Q: What does r2SCAN with dielectric-dependent hybrid r2SCAN band edges give for SiO₂ deposited on diamond(001) (remark: a learned potential made the glass; doubtful; this method missed its lab check)?
A: The IPE threshold is 6.25 eV.